Within Boltzmann equation in PET-MAD, on a structure that the potential relaxed and DFT didn't, cubic ZrPtSn intermetallic (space group F4̄3m, No. 216) (temperature: 300) is found to have a highest-to-lowest directional ratio of lattice thermal conductivity κ_l at 300 K obtained by solving the BTE with a machine learning potential (MLP) of 1.00, a mean phonon thermal conductivity κ_ph at 300 K for isotopically pure material (Boltzmann transport, machine-learned force field) of 13.49 W m⁻¹ K⁻¹, a mean relative phonon linewidth at 300 K (BTE, machine-learning potential) of 0.54 %, a wave-like tunneling fraction of κ_L at 300 K from the Boltzmann transport equation with a machine learning potential of 0.49 %, a four-phonon scattering rate normalized to the total rate for heat-carrying phonons at 300 K (BTE with MLP force constants) of 7.0 % and a MLIP-BTE mean free path Λ_50 at 50% thermal conductivity accumulation at 300 K of 50.5 nm.